BaBi4Mg5 in P-3m1
functional: r2SCAN+rVV10
formation energy: -0.5 eV/atom

Br2NbS2 in P-1, temp. 300 K
functional: r2SCAN+rVV10
median speed (heat carriers along the best direction): 2.2 km/s
median lifetime (heat carriers along the best direction): 15 ps

Fe2Ga2S5 in P-3m1
functional: HSE
calculated least direct gap: 2.08 eV

bismuth (Bi) in C2/m
functional: r2SCAN+rVV10
absorption of a small sphere in water (400 to 700 nm): 11 μm²/μm³
absorption of a small sphere in water (700 to 1350 nm): 2.5 μm²/μm³

CaMg2Al2N4 in Cm
functional: r²SCAN
electronic permittivity: 4.76
ionic permittivity: 10.3
refractive index: 2.18
birefringence: 0.054
reflectance below the gap: 0.138
electronic polarisability: 14.3 Å³ per formula unit

AgAuO2 in P21/c, silver on the gold site (Ag_Au)
functional: HSE
remark: further charges may be stable
transition level above valence band (0/-1): 1.32 eV
transition level below conduction band (0/-1): 0.49 eV

Cu4Sc3Zn2 in C2/m
functional: r²SCAN
electrons per atom (filled shells, Sc 3d): 2.0
band centre from the Fermi level (filled shells, Sc 3d): -1.86 eV
electrons per atom (filled shells, Cu 3d): 9.7
band centre from the Fermi level (filled shells, Cu 3d): -3.25 eV
electrons per atom (filled shells, Zn 3d): 9.9
band centre from the Fermi level (filled shells, Zn 3d): -7.30 eV

As2Er2Ni in P63/mmc
functional: r2SCAN+SOC
remark: The undoped crystal's own electrons and holes change the coefficient by 10 μV/K or more up to 10²¹ per cm³ at 300 K, up to 10²¹ at 600 K and up to 10²¹ at 900 K, and the second set's often at heavier doping and lower temperature too. Those values, of which some even have their sign reversed, hang on the overlap, and on giving electrons and holes the same relaxation time. r2SCAN can close a real gap. In the DFT code and without spin-orbit coupling, HSE06 gives these bands no gap
undoped Seebeck coefficient (300 K): -10 μV/K
undoped Seebeck coefficient (600 K): -19 μV/K
undoped Seebeck coefficient (900 K): -25 μV/K

Sb4Al3PAs6 in R3m
functional: optB86b-vdW
density of states within about 0.4 eV of the Fermi level: 0.146 states/eV per atom

CoO7Ra2Si2 in C2/c
functional: r2SCAN+U
density: 5.98 g/cm³
energy above competing phases: -21 meV/atom

P213 CoSi(100) on I4/mmm Ba2HfS4(001)
functional: r2SCAN+rVV10
shortest distance across: 2.35 Å
interface dipole: 1.50 eV

BNiTa in Pnma
functional: r²SCAN
field gradient Vzz (Ta): -9.44 ×10²¹ V/m²
field gradient's asymmetry (Ta): 0.05
quadrupole coupling size (Ta): 724 MHz
highest NQR line (Ta): 155 MHz
field gradient Vzz (Ni): 2.71 ×10²¹ V/m²
field gradient's asymmetry (Ni): 0.04